First-principles data

TlIn4I5 (space group R-3m, #166)
functional: r2SCAN+rVV10
energy above the convex hull: 54 meV/atom
energy of cohesion: 2.53 eV atom⁻¹
ρ: 5.26 g/cc
SOC-corrected formation energy: -0.478 eV atom⁻¹

NaFeF3 (sodium iron trifluoride) (space group Cmcm, #63)
functional: r2SCAN+U
energy above the convex hull: 5 meV/atom
ρ: 3.85 g/cc

RbTl2VBr6 (space group R-3, #148)
functional: r2SCAN+U+rVV10
energy above the convex hull: 50 meV/atom
ρ: 4.99 g/cc
SOC-corrected formation energy: -1.136 eV atom⁻¹

Sr2Sb (space group P4/nmm, #129)
functional: r2SCAN+rVV10
energy above the convex hull: 64 meV/atom
energy of cohesion: 3.25 eV atom⁻¹
ρ: 4.48 g/cc
SOC-corrected formation energy: -1.024 eV atom⁻¹

NaBaLaBr6 (space group P-31c, #163)
functional: r2SCAN+rVV10
energy above the convex hull: 87 meV/atom
energy of cohesion: 4.02 eV atom⁻¹
ρ: 3.87 g/cc

Sr2NiWO6 (space group C2/m)
functional: r2SCAN+U
energy above the convex hull: 0.0 meV/atom
ρ: 6.94 g/cc
expt.: Sr2NiWO6 (tetragonal double perovskite, I4/m): density 6.97 g/cm³ (powder, nanostructure, 292 K, X-ray density, nanocrystalline, 49 nm crystallites, XRD Rietveld refinement)

K2InPuCl6 (space group P21/c, #14)
functional: r2SCAN+rVV10
energy above the convex hull: 64 meV/atom
energy of cohesion: 3.71 eV atom⁻¹
ρ: 3.49 g/cc
SOC-corrected formation energy: -2.093 eV atom⁻¹

Ca5Cr3O12Cl (space group P63, #173)
functional: r2SCAN+U
energy above the convex hull: 3 meV/atom
ρ: 3.22 g/cc